Simulation summary

C₁₆H₁₅N₃O₂ [Cc] was studied in r2SCAN+rVV10, where its effective mass of holes at 11° to the c-axis equals 12 m_0, its m* of holes at 11° from the normal to (100) equals 24 m_0 and its b-axis hole mass mh,b equals 34 m_0. Within r2SCAN+U+rVV10, RbPbMnCl₅ [C2/c] is found to have a mh* along c of 0.85 m_0, an effective hole mass mh along the reciprocal axis a* of 6.3 m_0 and a b-axis hole mass mh,b of 12 m_0. Within r2SCAN+rVV10, SrSn3I8 [R-3m] is found to have a hole effective mass in the ab plane of 1.0 m_0 and a mh* along c of 1.0 m_0. Within r2SCAN+rVV10, C₁₉H₁₁NO₂ [Pc] is found to have a b-axis hole mass mh,b of 1.7 m_0, a m* of holes at 28° from the normal to (100) of 4.5 m_0 and a hole mass along an axis tilted 18° from [10−1] of 8.5 m_0. Na₃LiCuTeO₆ [C2] was studied in DFT-r2SCAN, where its hole eff. mass (2° from a) equals 6.7 m_0 and its b-axis hole mass mh,b equals 34 m_0. Within r2SCAN+rVV10, CsSrBi [P4/nmm] is found to have a hole effective mass in the ab plane of 2.3 m_0 and a mh* along c of 1.0 m_0. CoPO₄ (cobalt(III) phosphate) [P2₁/c] was studied in r2SCAN+U, where its b-axis hole mass mh,b equals 5.1 m_0 and its hole eff. mass (6° from a) equals 22 m_0. Within r2SCAN+U, FeGa2GeO6 [C2/c] is found to have a mh* along c of 4.8 m_0. Within r2SCAN+rVV10, Cs2(SeH)I [P21/m] is found to have a m* of holes at 8° from the normal to (100) of 2.0 m_0, an effective mass of holes at 8° to the c-axis of 4.3 m_0 and a b-axis hole mass mh,b of 4.7 m_0. KAg3Se2 [C2/m] was studied in DFT-r2SCAN, where its b-axis hole mass mh,b equals 0.29 m_0, its hole eff. mass (2° from ab-plane normal) equals 2.5 m_0 and its hole eff. mass (2° from a) equals 6.6 m_0. Within r2SCAN+rVV10, FrYSe4 [P4/nbm] is found to have a hole effective mass in the ab plane of 0.31 m_0. Within DFT-r2SCAN, Ba₂CrN₃ [P-1] is found to have a hole eff. mass (20° from ab-plane normal) of 2.8 m_0, a m* of holes at 28° from the normal to (100) of 10 m_0 and an effective hole mass along a direction 17 degrees from the crystallographic b axis of 20 m_0. RbSeO2Cl [P21/m] was studied in DFT-r2SCAN, where its hole eff. mass (2° from a) equals 0.38 m_0, its hole eff. mass (2° from ab-plane normal) equals 11 m_0 and its b-axis hole mass mh,b equals 18 m_0. Within r2SCAN+rVV10, LiCaAcSe₃ [P2₁/m] is found to have a hole mass along an axis tilted 5° from [101] of 0.53 m_0, a hole mass along an axis tilted 8° from [10−1] of 1.2 m_0 and a b-axis hole mass mh,b of 2.9 m_0. RbLiSe [P4/nmm] was studied in r2SCAN+rVV10, where its hole effective mass in the ab plane equals 0.96 m_0 and its mh* along c equals 7.6 m_0. LaAsO₃ [R3m] was studied in DFT-r2SCAN, where its hole effective mass in the ab plane equals 9.4 m_0 and its mh* along c equals 9.1 m_0. Tl3Y3PaS8 [R-3m] was studied in r2SCAN+rVV10, where its mh* along c equals 47 m_0. FrReO₄ [I4₁/a] was studied in DFT-r2SCAN, where its hole effective mass in the ab plane equals 12 m_0. Within r2SCAN+U, CuCrF₆ [R-3] is found to have a hole effective mass in the ab plane of 3.4 m_0 and a mh* along c of 2.6 m_0. C₁₆H₁₈ [P2₁/c] was studied in r2SCAN+rVV10, where its hole eff. mass (16° from a) equals 2.6 m_0, its hole eff. mass (16° from ab-plane normal) equals 8.3 m_0 and its b-axis hole mass mh,b equals 22 m_0. Within r2SCAN+U+rVV10, CsBiCo₂Br₈ [R-3] is found to have a hole effective mass in the ab plane of 4.7 m_0. Bi₂CoO₃(SO₄) [Pbcm] was studied in r2SCAN+U+rVV10, where its mh* along c equals 2.0 m_0 and its b-axis hole mass mh,b equals 34 m_0. Within r2SCAN+rVV10, Mn₃GeS₇ [P1] is found to have a hole mass along an axis tilted 16° from [1−10] of 0.83 m_0, a hole mass along an axis tilted 9° from [110] of 3.3 m_0 and a hole eff. mass (5° from ab-plane normal) of 17 m_0. Within DFT-r2SCAN, YAg(CO3)2 [C2/c] is found to have an effective mass of holes at 13° to the c-axis of 13 m_0, a m* of holes at 13° from the normal to (100) of 22 m_0 and a b-axis hole mass mh,b of 31 m_0. Within DFT-r2SCAN, CsHSO₄ (cesium hydrogen sulfate) [P2₁/m] is found to have a hole eff. mass (3° from a) of 17 m_0 and a b-axis hole mass mh,b of 26 m_0. Within r2SCAN+rVV10, BaSeF [C2/m] is found to have a b-axis hole mass mh,b of 0.97 m_0, a m* of holes at 5° from the normal to (100) of 8.9 m_0 and an effective mass of holes at 5° to the c-axis of 34 m_0. SbH [C2/m] was studied in r2SCAN+rVV10, where its m*h,a equals 0.26 m_0 and its b-axis hole mass mh,b equals 0.26 m_0. KIn₂PuI₆ [R3] was studied in r2SCAN+rVV10, where its hole effective mass in the ab plane equals 0.87 m_0 and its mh* along c equals 1.6 m_0. Ba₃SnP₄ [Pnma] was studied in r2SCAN+rVV10, where its b-axis hole mass mh,b equals 0.24 m_0, its m*h,a equals 0.91 m_0 and its mh* along c equals 2.1 m_0. FrNiGaF6 [Imma] was studied in r2SCAN+U, where its m*h,a equals 1.8 m_0. C16H14CdN6S4 [P-1] was studied in r2SCAN+rVV10, where its hole eff. mass (8° from a) equals 5.5 m_0, its hole eff. mass (19° from ab-plane normal) equals 14 m_0 and its hole mass along an axis tilted 19° from [01−1] equals 32 m_0. Within DFT-r2SCAN, HoLu2N3 [P-3m1] is found to have a hole effective mass in the ab plane of 0.46 m_0 and a mh* along c of 0.47 m_0.